Calculated properties

Task: estimate the PET-MAD-S 1.6 (machine-learned potential) result for HgSe (P3221).
Answer: cell volume V (Z = 3) 168.0 Å³

Q: What does SevenNet-0 (machine-learned potential) give for hexagonal Lu3O8 (#189)?
A: The cell volume is 174.4 Å³ and the number of formula units Z is 1.

Task: estimate the r2SCAN+rVV10 result for orthorhombic AsBi3Sc4 (#65).
Answer: cell volume (16 atoms) 401.1 Å³

Task: estimate the LDA result for trigonal MoSSe3Sn (#156) (remark: doubtful: it relaxed to a cell whose proportions differ from the given one's by over 8%).
Answer: unit cell volume (6 atoms) 126.7 Å³ and volume per atom 21.11 Å³

Q: What does HSE06 give for InAlSbAs (P3m1)?
A: The volume of the unit cell is 115.3 Å³ and the number of formula units Z is 1.

Task: estimate the r2SCAN result for hexagonal Hf5Ir3 (#193).
Answer: unit-cell volume 300.5 Å³ and number of formula units Z 2

Q: What does r2SCAN+U give for triclinic Co2Cs3Fe2O8 (#1)?
A: The volume of the conventional unit cell (Z = 1) is 285.3 Å³.

Task: estimate the r2SCAN+rVV10 result for Ga2TiS5 (P3m1).
Answer: cell volume 159.4 Å³, number of atoms in the cell 8 and volume per atom 19.92 Å³